DFT results

PbCaGeO<sub>5</sub> (space group C2/c, no. 15) was studied in DFT-r2SCAN, where its mean Bader charge (Ca) equals 1.66 e, its mean Bader charge (Pb) equals 2.22 e, its mean Bader charge (Ge) equals 2.43 e and its mean Bader charge (O) equals -1.26 e.
AgRh<sub>5</sub>Ca<sub>2</sub>B<sub>2</sub> (space group P4/mbm, no. 127) was studied in DFT-r2SCAN, where its mean Bader charge (Ca) equals 1.31 e, its mean Bader charge (Rh) equals -0.48 e, its mean Bader charge (Ag) equals -0.19 e and its mean Bader charge (B) equals -0.01 e.
Within DFT-r2SCAN, Zn<sub>5</sub>Pt<sub>2</sub>Sr<sub>5</sub> (space group C2/m, no. 12) is found to have a mean Bader charge (Sr) of 1.31 e, a mean Bader charge (Pt) of -1.59 e and a mean Bader charge (Zn) of -0.68 e.
Within DFT-r2SCAN, ordered W<sub>0.5</sub>Mo<sub>0.5</sub> (space group Cmmm, no. 65) is found to have a mean Bader charge (W) of -0.11 e and a mean Bader charge (Mo) of 0.11 e.
Pa2AmO6 (space group P-3m1) was studied in DFT-r2SCAN, where its mean Bader charge (Pa) equals 2.87 e, its mean Bader charge (Am) equals 2.02 e and its mean Bader charge (O) equals -1.29 e.
MgGeB<sub>2</sub>O<sub>6</sub> (space group C2/c, no. 15) was studied in DFT-r2SCAN, where its mean Bader charge (Mg) equals 1.76 e, its mean Bader charge (Ge) equals 2.54 e, its mean Bader charge (B) equals 2.43 e and its mean Bader charge (O) equals -1.53 e.
SnRuCoSc (space group F-43m, no. 216) was studied in DFT-r2SCAN, where its mean Bader charge (Sc) equals 1.50 e, its mean Bader charge (Co) equals -0.47 e, its mean Bader charge (Ru) equals -1.16 e and its mean Bader charge (Sn) equals 0.13 e.
SnAu<sub>2</sub>Y (space group Fm-3m, no. 225) was studied in DFT-r2SCAN, where its mean Bader charge (Y) equals 1.79 e, its mean Bader charge (Au) equals -1.04 e and its mean Bader charge (Sn) equals 0.28 e.
Sr2PtScO6 (space group Fm-3m) was studied in DFT-r2SCAN, where its mean Bader charge (Sr) equals 1.64 e, its mean Bader charge (Pt) equals 1.86 e, its mean Bader charge (Sc) equals 2.07 e and its mean Bader charge (O) equals -1.20 e.
Within DFT-r2SCAN, Ga<sub>4</sub>Au<sub>3</sub>PtY<sub>2</sub> (space group P-4m2, no. 115) is found to have a mean Bader charge (Y) of 1.82 e, a mean Bader charge (Pt) of -1.15 e, a mean Bader charge (Au) of -1.31 e and a mean Bader charge (Ga) of 0.36 e.
Within DFT-r2SCAN, Al<sub>2</sub>RhNi (space group Pmma, no. 51) is found to have a mean Bader charge (Ni) of -1.63 e, a mean Bader charge (Rh) of -2.29 e and a mean Bader charge (Al) of 1.96 e.
Ni<sub>2</sub>FeTi<sub>3</sub> (space group P4/mmm, no. 123) was studied in DFT-r2SCAN, where its mean Bader charge (Ti) equals 1.28 e, its mean Bader charge (Fe) equals -1.24 e and its mean Bader charge (Ni) equals -1.30 e.
Within DFT-r2SCAN, ZnY<sub>2</sub>Ca (space group P4mm, no. 99) is found to have a mean Bader charge (Ca) of 1.19 e and a mean Bader charge (Zn) of -1.69 e.
Ni<sub>9</sub>La<sub>2</sub>Ca (space group R3m, no. 160) was studied in DFT-r2SCAN, where its mean Bader charge (Ca) equals 1.25 e, its mean Bader charge (La) equals 1.29 e and its mean Bader charge (Ni) equals -0.43 e.
In<sub>12</sub>ScLa<sub>3</sub> (space group P4/mmm, no. 123) was studied in DFT-r2SCAN, where its mean Bader charge (La) equals 1.22 e, its mean Bader charge (Sc) equals 1.38 e and its mean Bader charge (In) equals -0.42 e.
GaZn<sub>2</sub>Cr (space group P4/mmm, no. 123) was studied in DFT-r2SCAN, where its mean Bader charge (Cr) equals 0.60 e, its mean Bader charge (Zn) equals -0.13 e and its mean Bader charge (Ga) equals -0.34 e.
Within r2SCAN+rVV10, Ca<sub>2</sub>Fr<sub>3</sub>I<sub>2</sub>Br<sub>5</sub> (space group I4/mmm, no. 139) is found to have a mean Bader charge (Fr) of 0.85 e, a mean Bader charge (Ca) of 1.55 e, a mean Bader charge (I) of -0.80 e and a mean Bader charge (Br) of -0.81 e.
Within DFT-r2SCAN, magnesium sulphate (MgSO<sub>4</sub>) (space group I-4, no. 82) is found to have a mean Bader charge (Mg) of 1.79 e, a mean Bader charge (S) of 4.16 e and a mean Bader charge (O) of -1.49 e.
Pd<sub>3</sub>IrBa<sub>2</sub>Sb<sub>4</sub> (space group P-4m2, no. 115) was studied in DFT-r2SCAN, where its mean Bader charge (Ba) equals 1.30 e, its mean Bader charge (Ir) equals -0.92 e, its mean Bader charge (Pd) equals -0.60 e and its mean Bader charge (Sb) equals 0.03 e.
Within r2SCAN+U, VTi<sub>6</sub>O<sub>12</sub> (space group P-1, no. 2) is found to have a mean Bader charge (Ti) of 2.22 e, a mean Bader charge (V) of 1.99 e and a mean Bader charge (O) of -1.28 e.
Within DFT-r2SCAN, YbPdC<sub>2</sub>O<sub>6</sub> (space group P-1, no. 2) is found to have a mean Bader charge (Yb) of 2.10 e, a mean Bader charge (Pd) of 0.81 e, a mean Bader charge (C) of 2.37 e and a mean Bader charge (O) of -1.27 e.
Within DFT-r2SCAN, SrRhAg (space group Imma) is found to have a mean Bader charge (Sr) of 1.29 e, a mean Bader charge (Rh) of -0.85 e and a mean Bader charge (Ag) of -0.45 e.
Cu3S2 (space group P-421m) was studied in DFT-r2SCAN, where its mean Bader charge (Cu) equals 0.54 e and its mean Bader charge (S) equals -0.80 e.
Al<sub>4</sub>Ga<sub>3</sub>MgLa<sub>2</sub> (space group P-4m2, no. 115) was studied in DFT-r2SCAN, where its mean Bader charge (La) equals 1.33 e, its mean Bader charge (Mg) equals 1.46 e, its mean Bader charge (Ga) equals -1.80 e and its mean Bader charge (Al) equals 0.32 e.